Computed values

With DFT (LDA), we obtain for molybdenum an electronic density of states near the Fermi level (within about 0.4 eV) of 0.631 states/eV per atom.

Calculations on MgPd2Be (P4/mmm) with DFT-r2SCAN yield a lowest principal value of ρe-ph at 300 K from the r2SCAN functional of 4.19 μΩ·cm, a resistivity anisotropy ρ_max/ρ_min (r2SCAN) of 1.45, a Ziman resistivity ρe-ph at T = 77 K (r²SCAN) of 0.76 μΩ·cm, a relative temperature coefficient of the electron-phonon resistivity, d(ln ρ)/dT, at 300 K of 0.39 % per K, a Drude mean free time of electrons at 300 K from the r2SCAN functional of 18.4 fs and a r2SCAN plasma frequency of 7.09 eV.

Calculations on SbAsO3 (Pna21) with a switching path (energies and Berry phases in r2SCAN+rVV10) yield an intrinsic coercive field of 11.9 MV/cm and a ratio of the ideal switching field to the depolarizing field P/ε0 of 1.61 %.

With DFT-PBEsol, we obtain for NaMgGe (P4/nmm) a wavenumber of the lowest-lying optical phonon at the Brillouin zone centre (negative if imaginary) of 96.11 cm^-1.